At the PET-OMat-S (machine-learned potential) level, Ni8InAu3Zn4 (space group Immm) shows a unit cell volume (32 atoms) of 427.7 Å³ and a volume per atom of 13.37 Å³.
At the r²SCAN+D3(BJ)-ATM level, monoclinic NbSn2S6 (space group C2/m) shows a unit-cell volume (18 atoms) of 404.8 Å³.